DFT results

r2SCAN meta-GGA run on a-Fe56Si20B24 (at.%) (remark: a learned potential made the glass) finished: harmonic lattice specific heat C_V at 100 K = 0.236 J/(g K), harmonic lattice specific heat C_V at 150 K = 0.356 J/(g K), harmonic lattice specific heat C_V at 200 K = 0.435 J/(g K), harmonic lattice specific heat C_V at 250 K = 0.488 J/(g K), harmonic lattice specific heat C_V at 300 K = 0.523 J/(g K), harmonic lattice specific heat C_V at 400 K = 0.564 J/(g K)